Within hybrid DFT (HSE06), Pt2RhCoAl4 (Cmmm) is found to have a mean density of states in a window of roughly ±0.2 eV centred on E_F of 0.200 states/eV per atom.
K3OsH7 (Fmm2) was studied in r2SCAN with spin–orbit coupling, where its spin splitting ΔE_VB equals 0.00 meV and its conduction band spin-splitting energy equals 0.00 meV.
Mg2ScPd9 (R-3m) (pressurized to 12 GPa) was studied in DFT (r2SCAN), where its volume equals 15.8 Å³ per atom.
An aluminum atom occupying a titanium lattice site in orthorhombic calcium titanium trioxide (Δμ at the growth limit of lowest defect ΔH_f) was studied in r2SCAN with HSE06 band edges (remark: further charges may be stable; By its imaginary polar vibration the perfect crystal would distort at 0 K, and these numbers are for the undistorted form), where its formation energy in the -1 charge state with the Fermi level at the valence band maximum equals 2.01 eV.
NaBa6 (P-1) was studied in DFT (r2SCAN), where its calculated energy gap equals 0.00 eV.
Within DFT (r2SCAN), a random alloy of Zn0.875Mg0.125Al2O4 (Fd-3m) is found to have a volume of 9.4 Å³ per atom.
chalcopyrite CdSiAs2 (I-42d) (temperature: 300, bands: hse06, doping: 18) was studied in r2SCAN's bands fitted to HSE06's (without spin-orbit coupling), where its HSE06 energy gap E_g of the underlying band structure (overlap taken as negative) equals 1.43 eV.
Within DFT (r2SCAN), La2ZrRh4Sb3 (P-4m2) is found to have a density of electronic states at ε_F of 0.73 per eV per atom.
Within DFT (r2SCAN), NiPt15Zn4 (P4/mmm) is found to have a density of electronic states at ε_F of 0.88 per eV per atom.
CdMoN2 (P63mc) (-1.5% uniaxial strain along [0001]) was studied in v2-sregTM, where its mean density of states in a window of roughly ±0.2 eV centred on E_F equals 0.135 states/eV per atom.
Within r2SCAN+rVV10, caesium hexafluoroplatinate(IV) (P-3m1) is found to have a ΔE_f of -2.44 eV/atom.
Li4CuTaO6 (C2) was studied in DFT (r2SCAN), where its cohesive energy E_c including the spin-orbit interaction equals 5.10 eV/atom.
Within r2SCAN+rVV10, La4As3S (Cmmm) is found to have a plasma energy (minimum over polarisation directions) of 3.33 eV, an intermediate-to-maximum principal plasma frequency ratio of 1, a total solar absorptance of a smooth, flat surface of 67 %, a daylight transmittance at a film thickness of 10 nm of 49 %, a −ε_1/ε_2 at 1550 nm of 3.21 and a reflectivity R(λ = 1550 nm) of 83 %.
Sr2Al2Br (R-3m) was studied in r2SCAN+rVV10, where its PDOS(E_F) of strontium 4d orbitals per eV per atom of Sr equals 0.50, its PDOS(E_F) of aluminum 3p orbitals per eV per atom of Al equals 0.25 and its PDOS(E_F) of bromine 4p orbitals per eV per atom of Br equals 0.023.
A chemically disordered alloy of In2Si0.5Ge1.5O7 (C2/m) was studied in hybrid DFT (HSE06), where its calculated band gap including spin-orbit coupling equals 4.05 eV, its calculated smallest direct band-gap energy E_g,dir equals 4.08 eV and its calculated bowing constant of the band gap equals 0.16 eV.
ScInN (R-3m) was studied in rMS-RPBEl, where its mean density of states in a window of roughly ±0.2 eV centred on E_F equals 0.286 states/eV per atom.